* Lu2Si2O7 in C2/m: r2SCAN meta-GGA pressure coefficient dω/dp of the highest optical phonon 5.0 cm-1/GPa, mode Grüneisen parameter γ(ω_max) 0.71, minimum of −∂ln ωi/∂ln V over modes with ωi ≥ 50 cm-1 -2.0, bulk modulus B 157 GPa
* hexagonal scandium trifluoride in P6/mmm: r2SCAN meta-GGA G 37 GPa, modulus of elasticity 94 GPa
* ε-Cu3Sn in Pmmn, neutral missing Sn atom, Sn-rich: r2SCAN meta-GGA (remark: ends as Cu on Sn's site beside a vacancy of Cu) formation energy before geometry optimization 1.87 eV, change in net magnetic moment 0.0 Bohr magnetons
* BaCaBi3 in Pnna: r2SCAN+rVV10 mean atomic volume 35 Å³ per atom
* trigonal TiNbMo2N4 in P-3m1: MACE-MPA-0 (machine-learned potential) lowest zone-center optical phonon frequency (negative if imaginary) 42.71 cm-1
* rhombohedral Ti2Pt3Zn2 in R-3m, (0001) facet, 13.2 Å film: optB88-vdW (remark: doubtful: it includes the strain energy of another functional's geometry) surface energy σ 0.9 J/m^2
* triclinic C12H34Cl6O14Tb2 in P-1: HSE06 hybrid DFT (remark: 4f levels left out) calculated bandgap energy 6.9 eV
* monoclinic Sc3PdSn3 in C2/m: r2SCAN meta-GGA spectral reflectance R(λ) at 450 nm 45 %, spectral reflectance R(λ) at 550 nm 45 %, spectral reflectance R(λ) at 633 nm 46 %, spectral reflectance R(λ) at 650 nm 47 %